GeSnO4 (space group Cmmm); PBEsol; cell volume V 129.3 Å³; number of formula units Z 2
rhombohedral Ni3Fe (space group R-3m); PBEsol; unit cell volume (hexagonal axes) 126.5 Å³; number of formula units Z 3
cubic La3Cu3Sb4 (space group I-43d); PET-OMat-S (machine-learned potential); conventional cell volume (Z = 4) 967.5 Å³
tetragonal SrZn2Sb2 (space group I4/mmm); r2SCAN+rVV10; cell volume (10 atoms) 258.5 Å³; volume per atom 25.85 Å³
monoclinic HfTaNiP (space group P21/m); r2SCAN; unit cell volume (8 atoms) 120.8 Å³
orthorhombic CsHg2F5 (space group Immm); r2SCAN; volume of the unit cell 270.2 Å³; number of atoms in the cell 16
hexagonal ordered W0.75Mo0.25S2 (space group P-6m2); GFN1-xTB (tight binding) (remark: doubtful: it relaxed to a cell whose proportions differ from the given one's by over 8%); volume of the unit cell 205.7 Å³; number of atoms in the cell 12
cubic Cs2InTiH6 (space group Fm-3m); MACE-MPA-0 (machine-learned potential); unit-cell volume (40 atoms) 741.4 Å³
orthorhombic Pb2SSe (space group Pmn21); MACE-MPA-0 (machine-learned potential); unit-cell volume 231.4 Å³; number of formula units Z 2; volume per atom 28.92 Å³
trigonal ordered Cd0.125Zn0.875O (space group P3m1); BLYP; unit cell volume (16 atoms) 213.0 Å³
orthorhombic Nb5B6 (space group Cmmm); PET-OMAD-S (machine-learned potential); unit cell volume 234.0 Å³; number of formula units Z 2
tetragonal Ca2OTe (space group P4/nmm); PBEsol; cell volume (8 atoms) 178.7 Å³
monoclinic Ta2Nb2HfC5 (space group C2/m); MACE-MPA-0 (machine-learned potential); unit-cell volume (Z = 2) 230.1 Å³
hexagonal HfCuIn (space group P63mc); HSEsol; cell volume (Z = 2) 109.1 Å³
tetragonal NbNO (space group I41md); r2SCAN+rVV10; cell volume V 156.9 Å³; number of atoms in the cell 12
tetragonal WMo2Ga (space group P42/mmc); HSE06; cell volume 120.0 Å³; number of atoms in the cell 8
orthorhombic InAl2PSb2 (space group Imm2); HSE06; cell volume V 333.8 Å³; number of atoms in the cell 12
trigonal SnBr2 (space group P-3m1); rev-vdW-DF2; unit cell volume (3 atoms) 102.0 Å³
trigonal MnTiWO6 (space group P-31c); r2SCAN+U; unit-cell volume 205.4 Å³; number of atoms in the cell 18
B1 AlN; PET-MAD-S 1.6+D3(BJ) (machine-learned potential); unit cell volume (Z = 4) 64.99 Å³
orthorhombic Ba4Ni (space group Fdd2); GAM; unit cell volume 2188 Å³; number of formula units Z 8
orthorhombic BiSbSe2S2 (space group Cmc21); vdW-DF-cx; volume of the unit cell (24 atoms) 603.6 Å³
VSn2Se6 (space group P-3m1); PBE+D3(BJ); cell volume V (9 atoms) 210.6 Å³
fcc Co; PBE; unit cell volume 43.86 Å³; number of atoms in the cell 4